Compound, Space group, Functional, Result
Hf6NiSb2, P-62m, LDA, cell volume V 175.1 Å³; number of formula units Z 1
CaCoSn, P4/nmm, GGA-PBEsol, cell volume 129.2 Å³; number of formula units Z 2
Hf2WSe4Te2, P3m1, r²SCAN+rVV10, volume of the unit cell 227.5 Å³; number of formula units Z 1; volume per atom 25.28 Å³
PdCu4Sn, F-43m, HSE06, cell volume V 336.2 Å³; number of atoms in the cell 24
C2H6N4Se2, P2_1/c, HSE06+D3(BJ), conventional cell volume 312.4 Å³; number of formula units Z 2
Hg3As2I2, P-1, HSE06+D3(BJ), unit cell volume 208.6 Å³; number of atoms in the cell 7
MgYIr2In2, P-3m1, BLYP, volume of the unit cell (Z = 1) 127.7 Å³
HgCd2S2Se, R3m, HSE06, "volume of the conventional unit cell (hexagonal axes, Z = 3) 482.3 Å³"
MgTaPt2, P4/mmm, r²SCAN, volume of the unit cell 63.34 Å³; number of atoms in the cell 4
Ca4Sc6O13, I-43m, HSE12s, unit cell volume (Z = 2) 819.2 Å³
ScTa24As16S16, Pm, r²SCAN, volume of the unit cell 1029 Å³; number of formula units Z 1
ordered CdTe0.5S0.5, P-4m2, PET-MAD-S 1.6 (machine-learned potential), volume of the unit cell (4 atoms) 120.2 Å³
Rh3CuAl2, P4/mmm, GGA-PBEsol, volume of the conventional unit cell 77.59 Å³; number of formula units Z 1
V8N, P42/mnm, r²SCAN, unit-cell volume 222.8 Å³; number of formula units Z 2
Pb3Sn2S5, C2/m, LDA, unit-cell volume (20 atoms) 494.0 Å³
GaTi2SiN5, P2/c, r²SCAN, unit cell volume 744.5 Å³; number of formula units Z 8
Pt3Ge, I4/mcm, r²SCAN, cell volume V (Z = 4) 244.5 Å³
C4H6, C2/m, rVV10, cell volume V 176.6 Å³; number of atoms in the cell 20
CSe2, Pa-3, r²SCAN+D3(BJ), unit-cell volume (Z = 4) 359.5 Å³
MnCo2Pt, I4/mmm, r²SCAN, volume of the unit cell 105.0 Å³; number of atoms in the cell 8
KNaTiF6, Pnma, r²SCAN, unit cell volume 533.5 Å³; number of formula units Z 4
CaBi, P6_3/mmc, MACE-MPA-0 (machine-learned potential), unit cell volume (4 atoms) 142.2 Å³
In3GaAs2Sb2, C2/m, GGA-PBEsol, volume of the unit cell 382.4 Å³; number of atoms in the cell 16
Ti8CN7, Cmmm, r²SCAN, cell volume (Z = 2) 307.2 Å³
TaSiC2, P6_3mc, GGA-PBE, conventional cell volume 99.51 Å³; number of atoms in the cell 8
ScPt6Al, P4/mmm, PET-OMat-S (machine-learned potential), cell volume 124.3 Å³; number of formula units Z 1
Sc2TaNbO8, P2, MACE-MPA-0 (machine-learned potential), unit-cell volume (12 atoms) 144.5 Å³
Ba4SbTe2Br, I4/mmm, r²SCAN, unit cell volume (16 atoms) 692.7 Å³
Ba2Rh, Fm-3m, optB88-vdW, unit cell volume 402.0 Å³; number of atoms in the cell 12
KAuP2, Cm, GGA-PBEsol, cell volume 205.3 Å³; number of formula units Z 2; volume per atom 25.67 Å³
Nb2V2S5Te3, Pm, rev-vdW-DF2, cell volume 257.2 Å³; number of formula units Z 1
WRh2, Immm, GGA-PBEsol, unit cell volume 84.88 Å³; number of formula units Z 2; volume per atom 14.15 Å³